Within PBEsol, tetragonal MgAl2GeN4 in No. 121 is found to have a total magnetic moment of 0.00 μB/formula unit.
Within LDA, hexagonal ferrous oxide (FeO) in No. 194 (remark: other calculations of this phase find no net moment) is found to have a magnetic moment of 3.98 μB/formula unit.
Within r2SCAN+rVV10, rhombohedral In4BrCl3 in No. 146 is found to have a magnetic moment of 0.00 μB per formula unit.
Eu2RuRh4B4 in Fmmm was studied in r2SCAN, where its total magnetic moment per formula unit equals 13.12 μB.
monoclinic Cs3InP2 in No. 12 was studied in r2SCAN+rVV10, where its net moment equals 0.00 μB/formula unit.
RbW2O6 in Cmmm was studied in HSE06, where its total magnetic moment equals 0.00 μB per formula unit.
orthorhombic Mo11Rh in No. 71 was studied in r2SCAN (remark: the magnetic order is undecided), where its magnetic moment per formula unit equals 0.2 μB.
Within HSE06+D3, rhombohedral TlCrS2 in No. 160 is found to have a total magnetic moment of 3.0 μB per formula unit.
Within r2SCAN, monoclinic Hf6CN5 in No. 12 is found to have a total spin moment per formula unit of 0.00 μB.
orthorhombic CuGe2O5 in No. 58 was studied in r2SCAN, where its magnetic moment equals 0.00 μB per formula unit.
Within PBE, orthorhombic Co4Pt in No. 62 is found to have a total magnetic moment of 7.19 μB/formula unit.
Within r2SCAN+rVV10, monoclinic BiMnSe2I in No. 12 is found to have a total magnetic moment of 0.00 μB per formula unit.
rhombohedral LuAgNi6O8 in No. 148 was studied in r2SCAN, where its magnetic moment equals 0.18 μB/formula unit.
cubic manganese(II) telluride (MnTe) in No. 225 was studied in r2SCAN (remark: not the ground state), where its total magnetic moment equals 4.98 μB per formula unit.
Within AM05, tetragonal ScMnPt2 in No. 139 is found to have a magnetic moment of 4.32 μB/formula unit.
Within r2SCAN, MgIrF6 in R-3 (remark: the magnetic order is undecided) is found to have a total magnetic moment of 1.00 μB per formula unit.
Within r2SCAN, ZrGeTe3 in R-3 is found to have a total magnetic moment of 0.00 μB/formula unit.
Within PBEsol, tetragonal MnRh3Al4 in No. 123 (remark: another spin order may be lower) is found to have a total magnetic moment of 1.58 μB per formula unit.
rhombohedral CuCrF6 in No. 148 was studied in r2SCAN, where its magnetic moment equals 1.00 μB per formula unit.
orthorhombic GeTeSe in No. 33 was studied in r2SCAN+rVV10, where its net moment per formula unit equals 0.00 μB.
Ba6Ni3ScHfRuO18 in R3m was studied in r2SCAN+U, where its net moment equals 0.00 μB/formula unit.
Within r2SCAN+rVV10, NbP in P-6m2 is found to have a total magnetic moment per formula unit of 0.00 μB.
Within HSE06, CaC2-III in C2/m is found to have a net magnetic moment of 0.00 μB per formula unit.
rhombohedral CdGa4Sb4S in No. 160 was studied in r2SCAN+rVV10, where its net magnetic moment equals 0.00 μB per formula unit.